Ag1 O1 Sb1 Te1 (P3m1) / PBE+D3(BJ) / cell volume V (Z = 3) 253.8 Å³
Al1 As4 Ga2 In1 (P4̄2m) / DFT (r2SCAN) / cell volume V 193.1 Å³ / number of formula units Z 1